compound	symmetry	functional	result
bcc molybdenum	-	optB88-vdW	volume of the conventional unit cell 31.63 Å³; number of atoms in the cell 2
CeZrSb	P4/nmm	r2SCAN+rVV10	conventional cell volume 164.4 Å³; number of atoms in the cell 6
Ba5Ti4TaO15	Cmmm	r2SCAN+U	conventional cell volume (Z = 2) 654.0 Å³; volume per atom 13.08 Å³
YAl5N6	P2/m	GGA-PBEsol	cell volume V (12 atoms) 112.4 Å³
Ca3As2O8	R-3m	PBE+D3(BJ)	volume of the conventional unit cell (hexagonal axes, 39 atoms) 497.6 Å³; volume per atom 12.76 Å³
CsTlTcFCl5	P42mc	r2SCAN+SOC	volume of the conventional unit cell (18 atoms) 491.6 Å³; volume per atom 27.31 Å³
Ti4VGe3	I4/mcm	PET-OMAD-S (machine-learned potential)	conventional cell volume (Z = 4) 478.8 Å³
Sc3SnN2	P63/mmc	HSE	conventional cell volume (12 atoms) 178.6 Å³; volume per atom 14.88 Å³
PtPb3Se2Te2	Pm	SevenNet-0 (machine-learned potential)	volume of the unit cell 246.5 Å³; number of atoms in the cell 8
ScMnFe4	F-43m	r²SCAN	volume of the unit cell 335.8 Å³; number of formula units Z 4
CaNb2O6	Pbcn	revPBE+D3	conventional cell volume 453.6 Å³; number of atoms in the cell 36
topaz (Al2SiO4F2)	-	HSE	unit cell volume (Z = 4) 344.5 Å³
BaZnSb2O5	Pnma	r²SCAN	cell volume (36 atoms) 639.0 Å³
Hf3ZrO8	P-4m2	GGA-PBE	unit cell volume 135.6 Å³; number of formula units Z 1
RbMnPaO5	Cc	r2SCAN+U	unit-cell volume 545.9 Å³; number of atoms in the cell 32; volume per atom 17.06 Å³
AuInS2	P-4m2	r²SCAN	volume of the unit cell (Z = 1) 96.45 Å³
γ-CuBr	F-43m	GGA-PBE	unit-cell volume (Z = 4) 187.6 Å³
RaAu2Cl6	Immm	GGA-PBEsol	cell volume 494.9 Å³; number of formula units Z 2; volume per atom 27.50 Å³
La2TcFeSi2	P-4m2	r²SCAN	unit cell volume (6 atoms) 127.3 Å³
Cr2CCl2	P63/mmc	r2SCAN+rVV10	volume of the conventional unit cell (10 atoms) 148.3 Å³; volume per atom 14.83 Å³
CsCu4Se3	P4/mmm	LDA	unit-cell volume 155.7 Å³; number of formula units Z 1
HfSn2	P6222	GGA-PBE	unit cell volume (9 atoms) 204.4 Å³; volume per atom 22.71 Å³
Bi2GeS	I-42d	GGA-PBEsol	conventional cell volume (16 atoms) 524.8 Å³; volume per atom 32.80 Å³
Mg3AsH3	Pm-3m	LDA	cell volume V (7 atoms) 115.6 Å³